When trigonal SrCa₂Se₃ in P3̄m1, #164 is calculated with DFT (PBEsol), the unit-cell volume (Z = 1) is 161.0 Å³ and the volume per atom is 26.83 Å³. We ran PET-OMat-S (machine-learned potential) on FeCoB2 in Amm2 and found that its volume of the unit cell (8 atoms) is 62.86 Å³. We ran PET-MAD-S 1.6 (machine-learned potential) on rhombohedral Hg₄CdS₅ in R3m, #160 and found that its conventional cell volume (hexagonal axes) is 780.1 Å³, its number of formula units Z is 3 and its volume per atom is 26.00 Å³. When tetragonal NiSb₂O₆ in P4₂/mnm, #136 is calculated with r2SCAN meta-GGA, the cell volume V is 200.5 Å³ and the number of formula units Z is 2. We ran r2SCAN meta-GGA on orthorhombic AgAu₅Al₂ in Immm, #71 and found that its unit cell volume is 274.9 Å³ and its number of atoms in the cell is 16. We ran r2SCAN meta-GGA on monoclinic V₂Au in C2/m, #12 and found that its unit cell volume (12 atoms) is 175.7 Å³ and its volume per atom is 14.64 Å³. We ran PET-MAD-S 1.6 (machine-learned potential) on monoclinic TaNbRe₂ in P2/m, #10 and found that its cell volume V is 64.47 Å³ and its number of atoms in the cell is 4. When hexagonal BaNi₂Ge in P6₃/mmc, #194 is calculated with r2SCAN meta-GGA, the cell volume V (Z = 2) is 164.3 Å³. We ran SevenNet-0 (machine-learned potential) on Fe7Co in P4/mmm (remark: doubtful: it relaxed to a cell whose proportions differ from the given one's by over 8%) and found that its volume of the unit cell (Z = 1) is 91.02 Å³ and its volume per atom is 11.38 Å³. We ran r2SCAN meta-GGA on cubic K₂AgInF₆ in Fm3̄m, #225 and found that its unit cell volume (40 atoms) is 693.2 Å³. We ran DFT (PBEsol) on cubic Ca₃AsBr₃ in Pm3̄m, #221 and found that its unit-cell volume (Z = 1) is 200.8 Å³ and its volume per atom is 28.69 Å³. We ran r2SCAN meta-GGA on monoclinic LaY₂C₆ in C2/m, #12 and found that its unit cell volume is 268.7 Å³ and its number of formula units Z is 2. We ran DFT (PBE) on rhombohedral MgZn₂W₃O₁₂ in R3m, #160 and found that its conventional cell volume (hexagonal axes) is 1435 Å³ and its number of formula units Z is 3. We ran B3LYP on ZrIrSn in P-62c and found that its unit-cell volume is 355.3 Å³ and its number of atoms in the cell is 18. We ran r²SCAN+rVV10 on Sr2AuO2I in R-3m and found that its unit cell volume (hexagonal axes, 18 atoms) is 439.2 Å³ and its volume per atom is 24.40 Å³. We ran r2SCAN meta-GGA on tetragonal SrRuIrSi₂ in I4̄m2, #119 and found that its unit cell volume is 180.7 Å³ and its number of formula units Z is 2. We ran DFT (PBEsol) on monoclinic HfZr₃Si₄ in Pm, #6 and found that its cell volume V (8 atoms) is 137.2 Å³. When orthorhombic Ti₆MoCo₅ in Immm, #71 is calculated with SevenNet-0 (machine-learned potential), the unit cell volume is 326.2 Å³ and the number of formula units Z is 2. We ran DFT (PBEsol) on orthorhombic BaSrO₄ in Cmmm, #65 and found that its cell volume is 179.1 Å³, its number of formula units Z is 2 and its volume per atom is 14.92 Å³. When cubic UO₂ in Fm3̄m, #225 is calculated with revPBE, the volume of the conventional unit cell (12 atoms) is 161.9 Å³. We ran MACE-MPA-0 (machine-learned potential) on tetragonal La₂TbAg in P4/mmm, #123 and found that its conventional cell volume is 126.5 Å³ and its number of formula units Z is 1. When TaW3Mo4 in Pmmm is calculated with HISS, the conventional cell volume (Z = 1) is 126.0 Å³. We ran SevenNet-l3i5 (machine-learned potential) on Mg2Hg2OF6 in Pmmn and found that its conventional cell volume is 296.2 Å³ and its number of atoms in the cell is 22. We ran revM06 on hexagonal Na₃Eu₃Sb₂Bi in P6̄2m, #189 and found that its unit-cell volume (Z = 1) is 277.8 Å³.